First-principles data

Task: estimate the r²SCAN result for a neutral Fe vacancy defect (Vac_Fe) in AlFe14Mn [Cmmm, #65].
Answer: net moment change per monovacancy (ΔM_vac) -1.29 Bohr magnetons

Q: What does HSE06 give for a neutral O vacancy in RbTaTeO6 [P4122]?
A: The net moment change per monovacancy (ΔM_vac) is 0.00 Bohr magnetons.

Task: estimate the PBEsol result for a neutral Dy vacancy defect (Vac_Dy) in B2DyRu [Pnma, #62] (remark: 4f moments left out).
Answer: net moment change per monovacancy (ΔM_vac) 0.00 Bohr magnetons

Q: What does r2SCAN+U give for a neutral O vacancy defect (Va_O) in LiMgO4V [I-4, #82]?
A: The net moment change per monovacancy (ΔM_vac) is 0.00 Bohr magnetons.

Q: What does r²SCAN give for a neutral N vacancy defect (Vac_N) in rocksalt CrN [Fm-3m, #225]?
A: The net moment change per monovacancy (ΔM_vac) is 0.37 Bohr magnetons.

Task: estimate the HSE06 result for a neutral O vacancy defect (Vac_O) in Mg3O12TeW2 [P2/c, #13].
Answer: net moment change per monovacancy (ΔM_vac) 0.00 Bohr magnetons

Q: What does r²SCAN give for a neutral Sn vacancy defect (Vac_Sn) in KO2Sn [P-1, #2]?
A: The net moment change per monovacancy (ΔM_vac) is 0.00 Bohr magnetons.